CsYP2Se4S3 [No. 5]
functional: DFT-HSE06
theoretical Eg: 2.5 eV

intermetallic MgIr2In [No. 123]
functional: PET-OMat-S (machine-learned potential)
ΔEf: -0.2 eV/atom